When Sc$_3$Au$_2$Ga (No. 123) is calculated with DFT (r2SCAN), the ΔE$_{hull}$ is 10 meV per atom, the E$_{coh}$ per atom is 4.42 eV atom⁻¹, the density of states at the Fermi level is 0.56 per eV per atom, the band-structure Sommerfeld coefficient γ$_{band}$ is 7.92 mJ/(mol K²), the theoretical density is 8.64 g/cm^3 and the formation energy E$_f$ calculated with spin–orbit coupling (SOC) is -0.812 eV atom⁻¹. We ran r2SCAN+rVV10 on BiScSe (P4/nmm) and found that its ΔE$_{hull}$ is 112 meV per atom, its E$_{coh}$ per atom is 4.34 eV atom⁻¹, its density of states at the Fermi level is 0.46 per eV per atom, its band-structure Sommerfeld coefficient γ$_{band}$ is 3.27 mJ/(mol K²), its theoretical density is 7.31 g/cm^3 and its formation energy E$_f$ calculated with spin–orbit coupling (SOC) is -1.175 eV atom⁻¹. When the (10$\bar{1}$0) surface plane of Zr$_3$Rh$_2$NiGa$_3$ (No. 189) (6.2 Å film) is calculated with PBEsol+DMFT, the γ is 30.321 mJ/(mol K²). We ran DFT (r2SCAN) on CoNi5Zn6 (Cmmm) and found that its ΔE$_{hull}$ is 26 meV per atom, its E$_{coh}$ per atom is 3.27 eV atom⁻¹, its density of states at the Fermi level is 0.30 per eV per atom, its band-structure Sommerfeld coefficient γ$_{band}$ is 8.5 mJ/(mol K²) and its theoretical density is 8.88 g/cm^3. We ran PBEsol+DMFT on iron (Fe) (No. 225) (+0.5% uniaxial strain along [111]) and found that its γ is 7.281 mJ/(mol K²). Measurements on unstrained Fe (Im-3m) find a Sommerfeld coefficient of 4.98 mJ/(mol K²) (low temperature, low-temperature heat capacity). We ran DFT (r2SCAN) on Sc$_4$Pt$_2$Au (No. 166) and found that its ΔE$_{hull}$ is 42 meV per atom, its E$_{coh}$ per atom is 5.44 eV atom⁻¹, its density of states at the Fermi level is 0.67 per eV per atom, its band-structure Sommerfeld coefficient γ$_{band}$ is 11.06 mJ/(mol K²), its theoretical density is 9.10 g/cm^3 and its formation energy E$_f$ calculated with spin–orbit coupling (SOC) is -1.038 eV atom⁻¹. When BaYPdTe$_3$ (No. 63) is calculated with r2SCAN+rVV10, the ΔE$_{hull}$ is 57 meV per atom, the E$_{coh}$ per atom is 4.55 eV atom⁻¹, the density of states at the Fermi level is 0.53 per eV per atom, the band-structure Sommerfeld coefficient γ$_{band}$ is 7.50 mJ/(mol K²), the theoretical density is 6.46 g/cm^3 and the formation energy E$_f$ calculated with spin–orbit coupling (SOC) is -1.456 eV atom⁻¹. We ran DFT (r2SCAN) on SrPd$_2$AsP (No. 139) and found that its ΔE$_{hull}$ is 22 meV per atom, its E$_{coh}$ per atom is 4.11 eV atom⁻¹, its density of states at the Fermi level is 0.36 per eV per atom, its band-structure Sommerfeld coefficient γ$_{band}$ is 4.30 mJ/(mol K²) and its theoretical density is 7.03 g/cm^3.